r2SCAN gives VYO3 (Pm-3m, no. 221) (remark: doubtful) a unit cell volume (Z = 1) of 56.06 Å³.
r2SCAN+SOC gives In5AgY (P4/mmm, no. 123) a unit cell volume (Z = 1) of 171.7 Å³.
r2SCAN+rVV10 gives C18H26F12HgN2P2S2 (P-1) a unit cell volume of 611.1 Å³ and a number of atoms in the cell of 63.
r2SCAN gives VZn4Mg11S16 (I4/mmm, no. 139) a unit cell volume (64 atoms) of 1100 Å³.
r2SCAN gives Al5Cu3NiIr (P4mm, no. 99) a unit cell volume of 127.8 Å³ and a number of formula units Z of 1.
r2SCAN+U+rVV10 predicts that Tc2Mo2O13 (Cmc21, no. 36) has a unit cell volume (Z = 4) of 901.0 Å³ and a volume per atom of 13.25 Å³.
PBEsol gives L10 PtV a unit cell volume of 27.48 Å³ and a number of atoms in the cell of 2.
r2SCANh predicts that columbite-type Nb2MgO6 has a unit cell volume (36 atoms) of 405.4 Å³.
r2SCAN predicts that A15 Nb3Ge (Pm-3n) has a unit cell volume of 136.2 Å³ and a number of formula units Z of 2.
r2SCAN+U predicts that FeNiAgF6 (P-31c, no. 163) has a unit cell volume of 245.7 Å³ and a number of atoms in the cell of 18.
optB86b-vdW gives V5Pd (Cmmm) a unit cell volume (Z = 2) of 160.6 Å³ and a volume per atom of 13.38 Å³.
HSE06 predicts that Sr9P5N (Cm, no. 8) has a unit cell volume (Z = 2) of 919.2 Å³.
MACE-MPA-0 (machine-learned potential) predicts that Zn3SSeTe (Cm, no. 8) has a unit cell volume of 291.2 Å³ and a number of atoms in the cell of 12.
r2SCAN gives Zn6Ir11B5 (Pmm2, no. 25) a unit cell volume of 273.0 Å³, a number of formula units Z of 1 and a volume per atom of 12.41 Å³.
r2SCAN predicts that Sn6Ge (P42/ncm, no. 138) has a unit cell volume (28 atoms) of 946.1 Å³ and a volume per atom of 33.79 Å³.
SevenNet-l3i5 (machine-learned potential) predicts that SnZrSr2O6 (P4/mbm, no. 127) has a unit cell volume of 281.7 Å³, a number of formula units Z of 2 and a volume per atom of 14.09 Å³.